DFT results

Compound  Symmetry  System  Functional  Remark  Result
monoclinic TiSiTe6  No. 12  -  r2SCAN+rVV10  -  average Bader charge of Ti 1.44 e; average Bader charge of Si 0.37 e; average Bader charge of Te -0.30 e
Pm-3m HoHg (100)/Pm-3m Mg3NF3 (100) junction  -  -  r2SCAN+rVV10  this method failed a lab check: work of separation  work of interfacial separation 1.20 J/m²
trigonal Rh2Cu7  No. 162  -  PBEsol  without LO-TO splitting  highest phonon wavenumber at q = 0 (without LO–TO splitting) 249 1/cm
monoclinic Rh2Pd3Pt2  No. 12  -  r2SCAN with spin–orbit coupling  -  spin contribution to the magnetization 0.52 T
orthorhombic BaO3(010) slab  No. 41  14.3 Å thin film  r2SCAN+D3(BJ)  -  CBM depth below vacuum 1.6 eV
orthorhombic Bi2Ga4O9  No. 55  -  AM05  -  C33 199 GPa; C44 61.5 GPa; C66 69.9 GPa
monoclinic BaScBi2  No. 12  -  r2SCAN+rVV10  -  average Bader charge of Ba 1.27 e; average Bader charge of Sc 1.50 e; average Bader charge of Bi -1.38 e
orthorhombic K2CuCl3  No. 62  -  r2SCAN+rVV10  -  compression modulus 26 GPa
orthorhombic Sc3CAs  No. 63  -  PBEsol  -  density of states within about 0.4 eV of the Fermi energy 0.751 states/eV per atom
P63/mmc Ti2AlN (0001)/P63/mmc SrAgP (0001) junction  -  -  r2SCAN+rVV10  -  shortest nearest-neighbour distance across the interface 2.43 Å; dipole-induced potential shift at the interface 0.61 eV
Ba3OTe2  Pnma  at 600 K  r2SCAN+rVV10  -  phonon frequency below which 50% of the heat is carried 31 1/cm; phonon frequency below which 90% of the heat is carried 97 1/cm
C2H12CuN8O8  C2/c  -  r2SCAN+rVV10  -  electron band mass 8.10 m₀
β-SnF2  -  -  r2SCAN shifted to the HSE06 gap  -  RI (long-wavelength limit) 1.81; high-frequency dielectric constant 3.26; refractive index at a wavelength of 589 nm 1.86; optical anisotropy Δn in the long-wavelength limit 0.036; 589 nm birefringence 0.044; Vd 21
CdZn3S4  P-4m2  -  MACE-MPA-0 (machine-learned potential)  -  C44 37.06 GPa; νH 0.322; speed of sound (longitudinal, polycrystalline) 4.884 km/s; S-wave velocity of the polycrystalline material 2.502 km/s; θD from the mean sound velocity 299.7 K
V4WIr5  P4/mmm  -  r²SCAN  -  density of states at the Fermi level with spin-orbit coupling 0.85 per eV per atom; SOC-corrected cohesive energy 6.31 eV per atom
monoclinic Ba2Ce3Se8  No. 12  -  r2SCAN+rVV10 shifted to the HSE06 gap  -  computed excess of the optical onset over the energy gap 0.15 eV; direct-transition absorption onset at α = 10 × 10⁴ cm⁻¹ 2.07 eV; direct-transition absorption coefficient α(589 nm) 12 per μm; ideal solar conversion efficiency of a 0.5 micron thick PV cell without phonon-assisted absorption 21.8 %
Pr3AsS5Cl2  Cc  -  r²SCAN  -  mean Bader atomic volume of praseodymium 19.5 Å3; mean Bader atomic volume of arsenic 18.2 Å3; mean Bader atomic volume of sulfur 27.3 Å3; mean Bader atomic volume of chlorine 29.2 Å3
rhombohedral PuO  No. 166  uniaxial strain ∥ [1-100]: +0.8%  PBEsol+SOC  doubtful  density of states within about 0.4 eV of the Fermi energy 1.603 states/eV per atom
orthorhombic Ag2AuZn3  No. 69  -  r²SCAN  -  reflectivity at 450 nm 67 %; reflectivity at 550 nm 74 %; reflectivity at 633 nm 80 %; reflectivity at 650 nm 81 %
monoclinic BiS2  No. 12  -  r2SCAN with spin–orbit coupling  The undoped crystal's own electrons and holes change the coefficient by 10 μV/K or more up to 10¹⁸ per cm³ at 900 K, and the second set's often at heavier doping and lower temperature too. Those values hang on the gap, and on giving electrons and holes the same relaxation time. r2SCAN usually makes a gap too narrow. HSE06 gives these bands a gap of 1.23 eV  undoped Seebeck coefficient along the best-conducting direction at 600 K -151 μV K⁻¹; undoped Seebeck coefficient along the best-conducting direction at 900 K -62 μV K⁻¹; 600 K undoped thermopower along the axis of second-highest σ 452 μV K⁻¹; 900 K undoped thermopower along the axis of second-highest σ 333 μV K⁻¹; Seebeck coefficient α without doping (third most conductive axis, T = 600 K) 328 μV K⁻¹; Seebeck coefficient α without doping (third most conductive axis, T = 900 K) 196 μV K⁻¹
hexagonal Fe3Al9Si  No. 194  -  r²SCAN  -  compression modulus 122 GPa
PdCuGa2  Fm-3m  -  PET-OMAD-S (machine-learned potential)  -  wavenumber of the lowest-lying optical phonon at the Brillouin zone centre (negative if imaginary) 77.22 1/cm
cubic Na3AgIn2  No. 227  -  r²SCAN  -  unscreened free-carrier plasma energy ħω_p 2.53 eV; lowest plasmon frequency 9.00 eV; quasi-static Q_LSPR (−ε1/ε2) at 633 nm 0.85; fraction of incident sunlight absorbed by an opaque specimen 36 %; VLT (10 nm film) 34 %; mean imaginary part of the interband dielectric function from 800 to 2500 nm 41
orthorhombic CmRhIr  No. 74  -  r²SCAN  -  unscreened free-carrier plasma energy ħω_p 3.28 eV; minimum principal-axis bare plasma energy ħω_p,min 3.21 eV; quasi-static Q_LSPR (−ε1/ε2) at 633 nm 0.34; fraction of incident sunlight absorbed by an opaque specimen 35 %; VLT (10 nm film) 16 %; mean imaginary part of the interband dielectric function from 800 to 2500 nm 62
monoclinic Sb2SSeTe  No. 12  2D slab, 1-layer-thick film  rVV10  -  cleavage energy Ecl 0.4 J/m²
HfZrAu8  P4/m  -  HSE06  -  wavenumber of the lowest-lying optical phonon at the Brillouin zone centre (negative if imaginary) 53.37 1/cm
orthorhombic LuSeBr  No. 59  -  r2SCAN+rVV10  -  energy above the convex hull 0.0 meV per atom; atomisation energy per atom 5.01 eV per atom; mass per unit volume 6.37 g/cm3
monoclinic SnZnSe2  No. 8  -  PET-OMAD-S (machine-learned potential)  -  formation energy from the elements -0.4 eV per atom
Cd0.625Pb0.375S  P63/mmc  random alloy  r2SCAN+rVV10  The cell didn't keep the structure that is given, since the atoms of one kind of site moved 0.66 Å together, its atoms lie 0.49 Å (rms) from their sites and it was strained by 34%, so its values are those of a distorted form  mean Cd–S bond distance in the given structure 2.76 Å; mean Pb–S bond distance in the given structure 2.91 Å
Ba2Au6Sn3  P-62m  -  r²SCAN  elastically unstable  mass per unit volume 10.3 g/cm3
tetragonal BaPd2Sb2(101) slab  No. 139  outermost layer a half-occupied layer of Ba, subsurface Pd  r2SCAN+rVV10  -  work function Φ 2.6 eV
cubic ordered Ga0.875Al0.125P(110) slab  No. 216  outermost layer Ga3AlP4, subsurface Ga4P4, from the bulk band edges  r²SCAN  -  VBM depth below vacuum 5.6 eV